First-principles data

1. Zn4B6O13 (I-43m), zinc self-interstitial: r2SCAN with HSE06 band edges (remark: further charges may be stable) zero-phonon energy for hole capture at a centre of charge +1 3.16 eV, reorganization energy for hole capture by the q = +1 defect 1.20 eV, average phonon energy ⟨ħω⟩ for hole trapping at a defect of charge +1 59 meV, lower limit on the Huang–Rhys factor for hole capture by a center of charge +1 20.4, crossing-point barrier for nonradiative multiphonon hole capture by the center in charge state +1 0.81 eV, luminescence band maximum for radiative capture of a hole by the defect with charge +1 1.96 eV
2. ThSi2-type YSi2: DFT-LDA DOS near EF (about ±0.2 eV) 0.403 states/eV per atom
3. Pd2Au3CuSn6 (C2/m): PET-OMat-S (machine-learned potential) modulus of rigidity (Hill average) 20.74 GPa, Young's modulus (Voigt–Reuss–Hill average) 57.30 GPa, νH 0.382, longitudinal sound velocity vl (polycrystalline) 3.302 km s⁻¹, transverse sound velocity vt of the polycrystalline aggregate 1.444 km s⁻¹, Debye temperature derived from elastic moduli 173.3 K
4. USbS4 (C2/m): r2SCAN+rVV10 formation energy relative to the convex hull 74 meV/atom, E_coh per atom 4.50 eV per atom, density ρ 5.18 g cm⁻³, formation energy per atom including spin-orbit coupling -0.990 eV per atom
5. a-Hf-La-Si-O-N (cation ratio Hf:La:Si = 50:39:11, N/(N+O) = 0.47): r2SCAN+rVV10 (remark: a learned potential made the glass; this method failed its lab check; its conductivities tend to be low) Allen-Feldman thermal conductivity at 600 K 0.782 W/(m·K)
6. RhRuF6 (P312): r²SCAN calculated Eg 0.75 eV
7. TaTe2(20-1) on GaS(0001): r2SCAN+rVV10 (remark: this method failed a lab check: work of separation) work of separation 0.284 J/m^2
8. SrMg2Sb2 (P-3m1): diffusion Monte Carlo on cohesion (with LDA's fixed nodes, against r2SCAN+rVV10) DMC correction to the cohesive energy -0.25 eV per atom
9. NbSbTe4 (Cmc21): r2SCAN+rVV10 number of electrons in occupied 4d states per Nb atom 4.3, EF-referenced center of mass of the occupied Nb 4d partial DOS -3.01 eV, number of electrons in occupied 5s states per Sb atom 1.8, EF-referenced center of mass of the occupied Sb 5s partial DOS -9.73 eV, number of electrons in occupied 5p states per Sb atom 3.0, number of electrons in occupied 5s states per Te atom 1.9
10. CrGeON (P4/nmm): r2SCAN+rVV10 mean Cr Bader volume 9.7 Å^3, mean Ge Bader volume 16.1 Å^3, mean O Bader volume 12.5 Å^3, mean N Bader volume 13.8 Å^3
11. Sc3PtC (Pm-3m): r²SCAN wavelength at the reflectance minimum 460 nm, R_min at the reflectivity dip 41 %
12. Li2MnRh3O8 (R-3m): r2SCAN+U net magnetization 0.14 Bohr magnetons per atom
13. Na2YPuO6 (R3): r²SCAN formation energy per atom -2.67 eV per atom
14. NbVNiPt (Pmmm): r²SCAN number of electrons in occupied 4d states per Nb atom 4.4, EF-referenced center of mass of the occupied Nb 4d partial DOS -2.67 eV, number of electrons in occupied 3d states per V atom 3.9, EF-referenced center of mass of the occupied V 3d partial DOS -1.74 eV, number of electrons in occupied 3d states per Ni atom 8.8, EF-referenced center of mass of the occupied Ni 3d partial DOS -2.13 eV
15. Sc2STe2 (R-3m), -1.6% biaxial strain in the (0001) plane: rev-vdW-DF2 volume 24.7 Å³ per atom
16. PtCu5Ga2 (Pbam): r²SCAN number of electrons in occupied 4p states per Ga atom 2.6, EF-referenced center of mass of the occupied Ga 4p partial DOS -4.40 eV
17. Al2(HPO3)3 (P63/m): r²SCAN modulus of the hydrogen nuclear quadrupole coupling e²Qq/h 0.124 MHz, max. NQR freq. (H) 0.093 MHz, electric field gradient Vzz at P -3.04 ×10²¹ V/m², quadrupole asymmetry parameter for phosphorus 0.51
18. Cu2GaAlSe2S2 (C2), silicon incorporated on the aluminum sublattice: r2SCAN with HSE06 band edges (remark: further charges may be stable) ε(+/-) − Ev 2.01 eV, Ec − ε(+/-) 0.16 eV
19. CsBa3Ge4 (Pmmn): r²SCAN modulus of rigidity (G) 16 GPa, Young modulus 39 GPa
20. CuSnF6 (P-1): r²SCAN electric field gradient Vzz at Cu -26.4 ×10²¹ V/m², quadrupole asymmetry parameter for copper 0.02, modulus of the copper nuclear quadrupole coupling e²Qq/h 140 MHz, max. NQR freq. (Cu) 70.2 MHz, electric field gradient Vzz at Sn -10.0 ×10²¹ V/m², quadrupole asymmetry parameter for tin 0.08
21. TiV4Cr (P4/mmm): r²SCAN density ρ 5.96 g cm⁻³
22. CaVMoO6 (Cc): r2SCAN+U number of electrons in occupied 3d states per V atom 2.9, occupied V 3d band centre relative to the VBM -3.69 eV, number of electrons in occupied 4d states per Mo atom 3.3, occupied Mo 4d band centre relative to the VBM -5.91 eV, number of electrons in occupied 2p states per O atom 4.9, occupied O 2p band centre relative to the VBM -3.92 eV
23. Cr(SO4)2 (P1): r2SCAN+U Pugh's ductility index (B/G) 1.82, speed of sound (longitudinal) 5.27 km s⁻¹, sound velocity vT (shear mode) 2.97 km s⁻¹, mean sound speed 3.30 km s⁻¹, T_Debye 420 K, κ_min 1.1 W/(m·K)
24. Pb2ZrTiO6 (Cm): HSE (remark: without LO-TO splitting) highest-frequency Γ mode without LO–TO splitting 728 1/cm